Q: What does DFT-r2SCAN give for Re4Ta3Zr [P4/mmm]?
A: The B0 is 271 GPa.

Task: estimate the r2SCAN+U result for La2NiO6Sn [P21/c] (temperature: 300 K).
Answer: heat-carrier mean free path (median) 56 nm, median group velocity of heat-carrying phonons 2.9 km s⁻¹ and median heat-carrier lifetime 17 ps

Task: estimate the r2SCAN+rVV10 result for KGa2Cl7 [Pna21].
Answer: n-type DOS effective mass 0.62 m_0, effective DOS Nc (T = 300 K) 1.2e+19 per cm³, energy of the next conduction band above the lowest one 0.40 eV, hole effective mass mp* 20 m_0, hole density-of-states effective mass 13 m_0 and effective valence band density of states (300 K) 1.2e+21 per cm³

Q: What does r2SCAN+rVV10 give for K4GeSe4 [P-43n]?
A: The hull distance is 0.0 meV atom⁻¹, the cohesive energy (E_coh) is 3.25 eV per atom and the calculated density is 3.15 g/cc.
Experimentally, K4GeSe4 (cubic) has a density of 3.155 g/cm³ (203 K, calculated from X-ray cell).